DFT results

compound, space group, method, remark, highest phonon wavenumber at q = 0 (without LO–TO splitting) [cm^-1]
triclinic NaGaGeBrCl5, P1, PBEsol, without LO-TO splitting, 271